Computed values

[r2SCAN+rVV10 with HSE06 band edges] AgInTeS [Cc], silver antisite on the indium site (remark: further charges may be stable): number of unpaired electrons (q = 0) = 2, number of unpaired electrons (q = -1) = 1, number of unpaired electrons (q = -2) = 0.00
[HSE06 + SOC] HfSe2 [R-3m]: σ/τ (undoped, 600 K) = 0.0025 ×10¹⁸ per Ω m s, σ/τ (undoped, 900 K) = 0.069 ×10¹⁸ per Ω m s
[HSE06 hybrid DFT] 4H-SiC [P63mc], Al on Si's site next to Si on C's site (remark: Al_Si–Si_C(+5) may not be converged; Al_Si–Si_C(+4) may not be converged): E(5+/4+) - E_VBM = 0.03 eV, E_CBM - E(5+/4+) = 3.11 eV
[r2SCAN meta-GGA] AgCu2AlSe4 [I-42m]: modulus of rigidity (G) = 11.2 GPa, Young's modulus E = 31.7 GPa, Poisson's ratio = 0.42, ρ_calc = 5.37 g/cm³, bulk modulus of elasticity = 67.0 GPa, universal anisotropy index A^U = 3.4
[r2SCAN+rVV10] Na2TlNbS4 [Fmm2]: E_hull = 18 meV atom⁻¹, cohesive energy (E_coh) = 4.08 eV per atom, ρ_calc = 4.02 g/cm³, formation enthalpy with spin-orbit coupling = -1.095 eV per atom
[r2SCAN meta-GGA] AgCrHfS4 [Imma]: effective mass of holes in the b direction = 0.83 mₑ, effective hole mass along the crystallographic c axis = 0.96 mₑ, mh* (∥ a) = 1.0 mₑ
[r2SCAN meta-GGA] Sr3Zn2In9 [Immm]: N(EF) = 0.37 per eV per atom
[r2SCAN meta-GGA] Sc3As2Te [I4/mmm]: calculated bandgap energy = 0.00 eV
[r2SCAN meta-GGA] Sc4PtAgAu2 [R-3m]: occupation n_3d per Sc atom = 1.8, barycentre of the filled part of the Sc 3d band referenced to the Fermi energy = -2.40 eV, occupation n_5d per Pt atom = 9.0, barycentre of the filled part of the Pt 5d band referenced to the Fermi energy = -3.72 eV, occupation n_4d per Ag atom = 9.8, barycentre of the filled part of the Ag 4d band referenced to the Fermi energy = -5.27 eV
[r2SCAN+rVV10] Sb(SH)S [Pnma]: electron m* (∥ b) = 0.20 mₑ, me*[001] = 0.54 mₑ, a-axis electron effective mass = 1.1 mₑ
[r2SCAN meta-GGA] Ni13Ga3Ge6 [P3121]: occupation n_3d per Ni atom = 8.9, barycentre of the filled part of the Ni 3d band referenced to the Fermi energy = -2.23 eV, occupation n_4s per Ga atom = 1.2, barycentre of the filled part of the Ga 4s band referenced to the Fermi energy = -7.44 eV, occupation n_4p per Ga atom = 2.4, barycentre of the filled part of the Ga 4p band referenced to the Fermi energy = -4.58 eV
[r2SCAN meta-GGA] Li3Gd(BO3)2 [P21/c]: paramagnetic Curie–Weiss temperature = -1.1 K
[r2SCAN with HSE06 band edges] a-SiO2 with a HfMo metal gate (remark: a learned potential made the glass; doubtful): ΦBp = 5.463 eV
[HSE06 hybrid DFT] Hg2(HF2)F3 [Cmcm]: calculated min. direct gap = 3.50 eV, calculated SOC-corrected band gap = 2.72 eV, calculated direct gap Eg,dir with spin-orbit coupling included = 3.39 eV
[r2SCAN meta-GGA] LaRuZn [P-62m]: La-5d N(EF) per eV per La atom = 0.64, La-4f N(EF) per eV per La atom = 0.065, Ru-4d N(EF) per eV per Ru atom = 0.64, Zn-3d N(EF) per eV per Zn atom = 0.015
[LDA (VWN)] SiS2-type BeCl2: calculated bandgap energy = 6.12 eV
[HSE06 hybrid DFT] SmInS3 [Pnma], temperature: 300: phonon thermal conductivity along c at room temperature from Boltzmann transport calculations with the HSE06 hybrid functional = 0.95 W/(m·K)
[r2SCAN meta-GGA] ZnSiAsP [I212121]: κL along a at room temperature (BTE, r2SCAN) = 20.70 W/(m·K), lattice thermal conductivity along the b axis at room temperature (BTE, r2SCAN) = 20.25 W/(m·K), r2SCAN BTE lattice thermal conductivity along c at room temperature = 19.17 W/(m·K), phonon mean free path at which the normalized cumulative κL reaches 0.5 (BTE with r2SCAN, T = 300 K) = 310.7 nm, r2SCAN-BTE orientationally averaged lattice thermal conductivity at room temperature in the isotopically pure limit = 20.74 W/(m·K), 4-phonon to total scattering rate ratio for heat-carrying modes (phonon BTE, r2SCAN, 300 K) = 6.0 %
[r2SCAN meta-GGA] BiFeOTe2 [P1]: formation energy per atom = -0.45 eV per atom
[r2SCAN meta-GGA] La2Pt2Ga [C2/c]: magnitude of CQ(Ga) = 4.74 MHz, position of the highest-frequency peak in the gallium NQR spectrum = 2.52 MHz
[r2SCAN meta-GGA] Y5InAl2 [I4/mcm]: mean Bader basin volume V_Bader of Y = 20.7 Å³, mean Bader basin volume V_Bader of In = 48.0 Å³, mean Bader basin volume V_Bader of Al = 35.6 Å³
[r2SCAN meta-GGA] YPuO5 [C2/c]: E_hull = 107 meV atom⁻¹, cohesive energy (E_coh) = 5.99 eV per atom, ρ_calc = 6.44 g/cm³, formation enthalpy with spin-orbit coupling = -3.001 eV per atom
[TM] InGa [Fd-3m]: volume = 21.3 Å³ per atom
[r2SCAN meta-GGA] Ce2Re2Si2C [C2/m]: rhenium electric field gradient (Vzz) = -9.65 ×10²¹ V/m², Re-site field-gradient asymmetry parameter = 0.23, magnitude of CQ(Re) = 452 MHz, position of the highest-frequency peak in the rhenium NQR spectrum = 134 MHz, silicon electric field gradient (Vzz) = 3.65 ×10²¹ V/m², Si-site field-gradient asymmetry parameter = 0.40
[r2SCAN meta-GGA] Ba2Rh4InSn3 [P-4m2]: bare Drude plasma energy = 3.52 eV, smallest principal value of unscreened ħω_p = 2.72 eV, lowest plasmon energy ħω_pl = 11.46 eV, Q_LSP (−ε′/ε″) at 633 nm = 0.12, opaque-surface solar absorptance α_sol = 40 %, daylight transmittance of a 10 nm film = 29 %
[HSE06 + SOC] LiBaAs [P-6m2], conduction electrons: maximum power factor per unit relaxation time (PF/τ) for Seebeck magnitudes ≥ 100 μV/K at room temperature = 2.8 ×10¹⁰ W/(m K² s)
[DFT (PBEsol)] Zn3In2Se6 [R3]: modulus of rigidity (Hill average) = 21.28 GPa, VRH Young's modulus = 54.71 GPa, single-crystal elastic constant C11 = 74.86 GPa, single-crystal elastic constant C12 = 32.48 GPa, single-crystal elastic constant C13 = 20.28 GPa, single-crystal elastic constant C33 = 86.76 GPa
[HSE06 hybrid DFT] MgHgS2 [P3m1], interstitial H: E(1+/0) - E_VBM = 1.71 eV, E_CBM - E(1+/0) = 0.02 eV
[DFT (PBEsol)] Li3BrI2 [I4/mmm]: average electronic part of the relative permittivity = 4.064, direction-averaged n(0) = 2.016, double refraction (ne − no) = -0.018
[DFT (PBEsol)] Sc4SbTe3 [Cmmm]: modulus of rigidity (G) = 35 GPa, Young's modulus E = 89 GPa
[r2SCAN meta-GGA] Tl2HgPdF6 [Fm-3m]: occupation n_4d per Pd atom = 8.3, normalized first moment of the occupied Pd 4d projected density of states about the VBM = -2.24 eV, occupation n_2p per F atom = 5.7, normalized first moment of the occupied F 2p projected density of states about the VBM = -4.26 eV
[r2SCAN meta-GGA] Ta5W5Mo2 [C2/m]: intrinsic resistivity at 300 K = 8.2 μΩ·cm